Computed values

## Hf0.33La0.26Al0.24Y0.17O1.66 glass
r2SCAN+rVV10 results
remark: a learned potential made the glass
harmonic heat capacity (100 K): 0.152 J/(g K)
harmonic heat capacity (150 K): 0.225 J/(g K)
harmonic heat capacity (200 K): 0.282 J/(g K)
harmonic heat capacity (250 K): 0.324 J/(g K)
harmonic heat capacity (300 K): 0.354 J/(g K)
harmonic heat capacity (400 K): 0.393 J/(g K)